DFT (r2SCAN) run on LaMgGa (P-62m, hexagonal), partner: Mg(0001), face: (1 1 1) finished: work of adhesion at the interface with Mg(0001) calculated with the r2SCAN functional = 1.23 J m⁻², adhesion-to-cohesion ratio for contact with magnesium (0001) at the r²SCAN level = 1.005